Simulation summary

Within optB88-vdW, NbZr4TiN6 (P4mm) is found to have a density of electronic states g(E) within roughly 0.4 eV on either side of the Fermi level of 0.384 states/eV per atom. BaMgCu2 (R-3m) was studied in optB88-vdW, where its density of electronic states g(E) within roughly 0.4 eV on either side of the Fermi level equals 0.524 states/eV per atom. Within GFN1-xTB (tight binding), SnSi4C3Ge2 (P3m1) is found to have a density of electronic states g(E) within roughly 0.4 eV on either side of the Fermi level of 0.087 states/eV per atom. A neutral Ti-on-Mo antisite (next to 5 S and 1 Se) in TiMoS2Se2 (Pm) (supercell size: 24 atoms) was studied in DFT (LDA), where its density of electronic states g(E) within roughly 0.4 eV on either side of the Fermi level equals 0.465 states/eV per atom. Within DFT-r2SCAN, a neutral As-on-P antisite (site 1 of 2) in TaNbAsP (P1) (24-atom cell) is found to have a density of electronic states g(E) within roughly 0.4 eV on either side of the Fermi level of 0.195 states/eV per atom. An Ag atom occupying a Ta lattice site in TaIrSi (Pnma) (12.5% Ag substitution) was studied in DFT-HSE06, where its density of electronic states g(E) within roughly 0.4 eV on either side of the Fermi level equals 0.272 states/eV per atom. Within optB88-vdW, WNi2Si3 (Pmc21) (+1.5% biaxial strain in the (100) plane, other dimensions held) is found to have a density of electronic states g(E) within roughly 0.4 eV on either side of the Fermi level of 0.275 states/eV per atom. HfTiZr2Se8 (C2) (in the HfTiZr2S8 lattice) was studied in r2SCAN+D3(BJ), where its density of electronic states g(E) within roughly 0.4 eV on either side of the Fermi level equals 0.164 states/eV per atom. Within DFT-HSE06, TaNbPd4 (C2/m) is found to have a density of electronic states g(E) within roughly 0.4 eV on either side of the Fermi level of 0.485 states/eV per atom, a highest zone-center phonon frequency of the computed cell of 211.0 cm⁻¹ and an enthalpy of mixing ΔH_mix from the Immm end members TaPd2 and NbPd2 of 1.251 meV/atom. A neutral Si-on-Ni antisite (10-fold site) in CeNi9Si2 (I41/amd) (supercell size: 24 atoms) was studied in SCAN+rVV10 (remark: doubtful: the average over energy may be far from the value at the Fermi level itself, and can even change the other way), where its density of electronic states g(E) within roughly 0.4 eV on either side of the Fermi level equals 1.011 states/eV per atom. Within DFT-r2SCAN, Ti3GeN2 (P63/mmc) (-2.25% equibiaxial strain in (11-20)) is found to have a density of electronic states g(E) within roughly 0.4 eV on either side of the Fermi level of 0.437 states/eV per atom, an energy relative to the unstrained structure of 16.40 meV/atom and a direction-averaged in-plane stress σip (positive for tension) of -9.943 GPa. In7N3Sb4 (R3) (pressurized to 2 GPa) was studied in DFT-r2SCAN, where its density of electronic states g(E) within roughly 0.4 eV on either side of the Fermi level equals 0.200 states/eV per atom. Ta2WVS8 (Pmm2) was studied in SOGGA, where its density of electronic states g(E) within roughly 0.4 eV on either side of the Fermi level equals 0.478 states/eV per atom and its largest atomic spin magnetic moment equals 0.914 Bohr magnetons. TiNbPt2Si2 (P21/c) (2 + 2 superlattice) was studied in DFT-r2SCAN (remark: doubtful: the average over energy may be far from the value at the Fermi level itself, and can even change the other way), where its density of electronic states g(E) within roughly 0.4 eV on either side of the Fermi level equals 0.507 states/eV per atom. Within vdW-DF-C09, Fe6GaAl (P4/mmm) is found to have a density of electronic states g(E) within roughly 0.4 eV on either side of the Fermi level of 0.703 states/eV per atom, a DOS spin polarization near EF of -19.55 % and a largest atomic spin magnetic moment of 2.293 Bohr magnetons. Within TM, C5Bi4 (R3c) is found to have a density of electronic states g(E) within roughly 0.4 eV on either side of the Fermi level of 0.236 states/eV per atom.